Calculated properties

Crystal  Symmetry  Theory  Result
In2NAs  P3m1  PET-OMat-S (machine-learned potential)  unit cell volume (4 atoms) 89.31 Å³
MgCuAgHfTe4  I-4  PET-MAD-S 1.6 (machine-learned potential)  conventional cell volume (Z = 2) 504.3 Å³
In2AuP3  P3m1  PBEsol  unit-cell volume 141.8 Å³; number of atoms in the cell 6
RbSr6InNb16O32  Pm  r2SCAN  cell volume V (56 atoms) 777.8 Å³
MoCoSi  F-43m  r2SCAN  unit-cell volume (12 atoms) 167.9 Å³
YCdGa  Cmcm  r2SCAN  cell volume 268.3 Å³; number of atoms in the cell 12
Y4In2O  I4/mmm  r2SCAN  unit cell volume (14 atoms) 352.8 Å³; volume per atom 25.20 Å³
Sr3In4  Immm  HSE06  volume of the conventional unit cell 475.3 Å³; number of atoms in the cell 14
molybdenum monophosphide (MoP)  P-6m2  PBEsol  unit cell volume 28.29 Å³; number of atoms in the cell 2
chalcopyrite copper indium selenide  I-42d  PBE+D4  cell volume 392.9 Å³; number of atoms in the cell 16; volume per atom 24.56 Å³
Ta3Ge5  Pmmm  revTPSS  unit cell volume (Z = 1) 131.9 Å³; volume per atom 16.48 Å³
NdTiTaO6  C2  r2SCANh  volume of the unit cell (Z = 4) 457.2 Å³
V3O2(PO4)  P-1  r2SCAN+rVV10  unit-cell volume 202.4 Å³; number of atoms in the cell 20; volume per atom 10.12 Å³
Ta4CN2  I4/mmm  PBE  conventional cell volume (Z = 2) 170.0 Å³
RbCaF3  Pm-3m  r2SCAN  cell volume 88.10 Å³; number of atoms in the cell 5; volume per atom 17.62 Å³
barium zirconium oxide (BaZrO3)  I4/m  PBE  cell volume V (Z = 8) 717.8 Å³
TaRu2P  Cmcm  r2SCAN  conventional cell volume 225.3 Å³; number of atoms in the cell 16
Sr4MnO5  C2  r2SCAN+U  unit cell volume 639.6 Å³; number of formula units Z 4
MgMn2Fe3O8  Cm  r2SCAN+U  conventional cell volume (Z = 2) 306.3 Å³
Ca2ScO3  Immm  r2SCAN  unit-cell volume (Z = 2) 151.6 Å³
InGa5B2Sb8  R3m  r2SCAN+D3(BJ)-ATM+SOC  unit cell volume (hexagonal axes, 48 atoms) 1273 Å³
BBi  F-43m  r2SCAN+rVV10  conventional cell volume (8 atoms) 163.7 Å³
Hf3NbO8  P-4m2  PBE  unit cell volume 134.9 Å³; number of formula units Z 1; volume per atom 11.24 Å³
Hg2In8SnSe3S13  R3m  r2SCAN+rVV10  volume of the conventional unit cell (hexagonal axes) 1917 Å³; number of formula units Z 3
CdMn2O3  Imm2  r2SCAN+U  unit cell volume 170.8 Å³; number of atoms in the cell 12
Cd2HgSeTe2  Imm2  PET-OMAD-S (machine-learned potential)  conventional cell volume 387.8 Å³; number of atoms in the cell 12; volume per atom 32.31 Å³
Ta8Ru  R-3  r2SCAN+rVV10  volume of the conventional unit cell (hexagonal axes, Z = 3) 466.8 Å³; volume per atom 17.29 Å³
VPd4Au3  Fmmm  r2SCAN  unit-cell volume (Z = 4) 505.4 Å³; volume per atom 15.80 Å³
ThSnNSeI  Pmmn  HSE06  unit-cell volume 289.4 Å³; number of atoms in the cell 10
Hf4Ta3Mo4Os  C2/m  r2SCAN  cell volume V 441.8 Å³; number of atoms in the cell 24; volume per atom 18.41 Å³
wurtzite boron monophosphide  P63mc  PET-OMat-S+D3(BJ) (machine-learned potential)  cell volume 45.77 Å³; number of formula units Z 2
W3MoO12  I4mm  MACE-MPA-0 (machine-learned potential)  conventional cell volume 463.9 Å³; number of formula units Z 2